First-principles data

the yttrium manganese oxide Y₃MnO₆ (Cmc2₁) was studied in r²SCAN+U, where its bulk over shear modulus equals 2.17, its longitudinal sound speed equals 6.73 km/s, its transverse sound speed equals 3.59 km/s, its mean sound speed equals 4.01 km/s, its Debye temperature equals 508 K and its minimum lattice thermal conductivity equals 1.4 W/(m K).
TaNb11Si11B (P1) was studied in r2SCAN meta-GGA, where its volume equals 15.0 Å³ per atom.
Within r2SCAN meta-GGA, the calcium copper gallium germanide Ca₂Cu₄Ga₃Ge (P-4m2) is found to have an electrons per atom (filled shells, Cu 3d) of 9.7, a band centre from the Fermi level (filled shells, Cu 3d) of -3.42 eV, an electrons per atom (filled shells, Ga 4s) of 1.4, a band centre from the Fermi level (filled shells, Ga 4s) of -6.40 eV, an electrons per atom (filled shells, Ga 4p) of 2.8 and a band centre from the Fermi level (filled shells, Ga 4p) of -2.63 eV.
Within r²SCAN+rVV10, C₉H₁₀ClNO₂ (P-1) is found to have a bulk over shear modulus of 2.92, a longitudinal sound speed of 3.85 km/s, a transverse sound speed of 1.86 km/s, a mean sound speed of 2.09 km/s, a Debye temperature of 294 K and a minimum lattice thermal conductivity of 0.94 W/(m K).
Li(NH₃)BH₄ (monoammine lithium borohydride) (Pnma) was studied in r²SCAN+rVV10, where its energy above hull equals 0.0 meV/atom, its cohesive energy equals 3.30 eV/atom and its density equals 0.74 g/cm³. Experimentally, Li(NH3)BH4 (Pnma) has a density of 0.673 g/cm³ (powder).
SrZr4(AsO4)6 (R-3) was studied in r2SCAN meta-GGA, where its rms displacement along one axis at 298 K (Sr) equals 0.168 Å, its rms displacement along one axis at 298 K (Zr) equals 0.077 Å, its rms displacement along one axis at 298 K (As) equals 0.083 Å and its rms displacement along one axis at 298 K (O) equals 0.130 Å.
amorphous Ti88Ta12 oxide was studied in r²SCAN+rVV10 (remark: a learned potential made the glass), where its harmonic heat capacity (500 K) equals 0.690 J/(g K) and its harmonic heat capacity (600 K) equals 0.717 J/(g K).
A (100)-oriented surface of indium gallium nitride InGa₂N₃ (Cmc2₁) (top layer N, then Ga, from the bulk band edges) was studied in HSE06 hybrid DFT, where its surface electron affinity equals 4.50 eV.
the Ba-Sr-Ir compound Ba₄SrIr (C2/c) was studied in r2SCAN meta-GGA, where its plasma frequency equals 1.44 eV, its rms Fermi velocity equals 2.18 ×10⁵ m/s, its resistivity times mean free path equals 57.3 ×10⁻¹⁶ Ω m², its highest plasma frequency equals 1.78 eV and its resistivity times mean free path along best axis equals 39.9 ×10⁻¹⁶ Ω m².
Within r²SCAN+rVV10, amorphous 57.5Al₂O₃-25.2SiO₂-17.3TiO₂ (mol%) (remark: a learned potential made the glass) is found to have an electronic dielectric constant of 2.91 and a static dielectric constant of 9.14.
CdCrTe2 (I-42d) was studied in HSE06 hybrid DFT, where its calculated band gap equals 0.00 eV.
bilayer CrO2F2 was studied in r²SCAN+rVV10 (remark: this method failed a lab check: normal stiffness), where its normal stiffness equals 53.9 GPa/nm.
the rubidium uranium selenide Rb₄U₃Se₁₀ (I4/mmm) was studied in HSE06 hybrid DFT, where its calculated band gap equals 0.00 eV.
Within r²SCAN+rVV10, Cu₃Al(100)/ZnCO₃(10-14) (remark: this method failed a lab check: work of separation) is found to have a work of separation of 0.56 J/m².
Within r²SCAN+rVV10, Cs2Ge2Se5 (C2/c) is found to have a band centre from the valence band top (filled shells, Se 4p) of -1.76 eV.
Within evGW0@r²SCAN, the beryllium cadmium telluride BeCd₂Te₃ (P3m1) (+1.2% (0001) biaxial strain) is found to have a calculated smallest direct gap of 2.193 eV.
Co2Ag3Ni3 (Amm2) was studied in MACE-MPA-0 (machine-learned potential), where its lowest optical phonon at the zone centre (negative if imaginary) equals 57.94 cm⁻¹.
Within r2SCAN meta-GGA, the lanthanum rhodium silicide LaRhSi₂ (Cmcm) is found to have a highest mode slope of 5.4 cm-1/GPa, a highest mode Gruneisen parameter of 1.77, a least Gruneisen parameter of modes from 50 cm-1 of -0.6 and a bulk modulus of 120 GPa.
Within r²SCAN+rVV10, CaZn₂As₂(10-11)/BaBr₂(101) is found to have a work of separation of 0.41 J/m², a shortest distance across of 2.81 Å and an interface dipole of -0.17 eV.
Within r²SCAN with HSE06 band edges, the Prᵢ defect in sodium praseodymium oxide NaPrO₂ (I4₁/amd) (optimal growth conditions for forming the defect) (remark: further charges may be stable) is found to have a formation energy with Fermi level at valence band top (charge +3) of -7.85 eV.
Ag₂PdCl₄ (silver tetrachloropalladate(II)) (Cmce) was studied in r2SCAN meta-GGA, where its mean Bader charge (Ag) equals 0.63 e, its mean Bader charge (Pd) equals 0.69 e and its mean Bader charge (Cl) equals -0.49 e.
the strontium copper hafnium sulfide Sr₂Cu₂HfS₅ (C2/m) was studied in r2SCAN meta-GGA, where its field gradient Vzz (Sr) equals 5.27 ×10²¹ V/m², its field gradient's asymmetry (Sr) equals 0.40, its quadrupole coupling size (Sr) equals 38.8 MHz, its highest NQR line (Sr) equals 6.39 MHz, its field gradient Vzz (Cu) equals 2.12 ×10²¹ V/m² and its field gradient's asymmetry (Cu) equals 0.34.
Mg_Si-Hf_Si in β-trisilicon tetranitride was studied in HSE06 hybrid DFT (remark: the host may rearrange around Hf_Si–Mg_Si(+1)), where its binding energy (positive if they attract) (Hf_Si(0) + Mg_Si(0) + h⁺ → Hf_Si–Mg_Si(+1)) equals 0.68 eV.
Within r2SCAN meta-GGA, the Y-Pd-Al compound Y₁₀PdAl₃ (P6₃/mmc) is found to have a quadrupole coupling size (Al) of 5.06 MHz and a highest NQR line (Al) of 1.41 MHz.